Calculated properties

GdB2 on GaN(000-1) was studied in r2SCAN with HSE06 band edges (remark: this method failed its lab check; 4f levels left out), where its p-SBH equals 3.36 eV.

tetragonal Zr₄SiAs [P4/mcc, #124] was studied in r²SCAN, where its ε2 at 3 eV excluding the intraband (Drude) term equals 15 and its ε2 at 5 eV excluding the intraband (Drude) term equals 11.

Within r2SCAN+rVV10, Ba2La2Bi2P [I4/mmm] is found to have a calculated band gap Eg of 0.00 eV.

orthorhombic Ti₄ZrN₆ [Cmcm, #63] was studied in r²SCAN, where its density of electronic states at εF equals 0.35 per eV per atom.

Within r²SCAN, tetragonal Pt₉RhMn₂ [P4/mmm, #123] is found to have an E_f of -0.35 eV atom⁻¹.

high tridymite (SiO₂) was studied in r²SCAN, where its hydrostatic bulk modulus equals 158 GPa. Measurements on SiO2 (amorphous, fused silica) find a bulk modulus of 37 GPa (298 K, adiabatic).

orthorhombic ReMo₅Al₄N₁₂ [Amm2, #38] was studied in a learned potential, on a structure that the potential relaxed and DFT didn't, where its V_MLIP (MLIP-relaxed geometry, not DFT-relaxed) equals 9.55 Å3/atom, its E_f (MLIP energy and geometry, not DFT-relaxed) equals -0.769 eV atom⁻¹ and its MLIP energy above competing phases (MLIP-relaxed structure, no DFT relaxation) equals 54 meV atom⁻¹.

Within r2SCAN+rVV10, tetragonal Bi₂Zr [I4/mmm, #139] is found to have a mass density of 11.01 g/cm³, an energy above the convex hull of competing phases of 85 meV atom⁻¹, a cohesive energy of 3.99 eV atom⁻¹ and a D(EF) of 0.49 per eV per atom.

monoclinic WCa₂Na₂O₆ [C2/m, #12] was studied in r²SCAN, where its me* at 7° from the ab-plane normal equals 2.4 m_0, its b-axis electron effective mass equals 2.6 m_0 and its effective electron mass at 7° to the a direction equals 4.0 m_0.

Within r²SCAN, monoclinic PtFe₂O [C2, #5] is found to have a mean Fe Bader volume of 10.7 Å^3, a mean Pt Bader volume of 21.7 Å^3 and a mean O Bader volume of 11.4 Å^3.

rhombohedral La₈SiBi₃Te₄ [R-3m, #166] was studied in r2SCAN+rVV10, where its ε2 at 0.5 eV excluding the intraband (Drude) term equals 1.9, its ε2 at 0.75 eV excluding the intraband (Drude) term equals 1.3, its ε2 at 1 eV excluding the intraband (Drude) term equals 0.88, its ε2 at 1.25 eV excluding the intraband (Drude) term equals 1.5, its ε2 at 1.5 eV excluding the intraband (Drude) term equals 5.1 and its ε2 at 2 eV excluding the intraband (Drude) term equals 6.9.

CuInSSe [I212121] was studied in r²SCAN, where its frequency of the lowest Γ-point optical mode (negative values denote imaginary frequencies) equals 61.90 cm⁻¹.